Calculated properties

Mg₂Pd₃AuZn₁₀ (Cm)
functional: PET-MAD-S 1.6 (machine-learned potential)
volume: 15 Å³/atom